First-principles data

compound & symmetry & case & method & result \\
\hline
Zr5Sn & Cmmm & - & DFT (r2SCAN) & elastic constant (C44) 49.5 GPa; elastic constant (C55) 83.9 GPa; elastic constant (C66) 46.5 GPa \\
orthorhombic Na2Se4U & Cmmm & - & r2SCAN+rVV10 & electron density of states mass 10 m_e; effective density of conduction states at 300 K 8.2e+20 per cm³; distance to the next conduction band 0.05 eV; hole mass 1.6 m_e; hole density of states mass 1.7 m_e; effective density of valence states at 300 K 5.5e+19 per cm³ \\
tetragonal BiMg2Na2P & P4mm & - & DFT (PBEsol) & bulk modulus 32 GPa \\
trigonal HfPtReSe6 & P3m1 & constrained to the HfZrPtSe6 lattice & DFT (r2SCAN) & density of states within about 0.2 eV of the Fermi level 0.174 states/eV per atom; spin polarisation near the Fermi level -12.19 %; largest spin moment on one atom 2.197 μB \\